Calculated properties

Crystal & Space group & Theory & Vibrational entropy (50 K) [J/(mol K)] & Vibrational entropy (100 K) [J/(mol K)] & Vibrational entropy (200 K) [J/(mol K)] & Vibrational entropy (298 K) [J/(mol K)] & Vibrational entropy (600 K) [J/(mol K)] & Vibrational entropy (1000 K) [J/(mol K)] \\
\hline
Sr₆MnN₅ (strontium manganese nitride) & P6₃/mcm, no. 193 & DFT-r2SCAN & 35 & 114 & 251 & 349 & 544 & 692 \\